LDA run on TiS in P-6m2 finished: conventional cell volume = 27.92 Å³, number of atoms in the cell = 2, volume per atom = 13.96 Å³